Computed values

compound & space group & system & functional & result \\
\hline
Ba(BrO₃)₂·H₂O & Cc & - & r²SCAN+rVV10 & magnetic moment 0.0 μ_B/atom \\
gallium(III) nitride & - & In_Ga–O_N center & HSE06 & spin magnetic moment in the +1 charge state 0 μ_B \\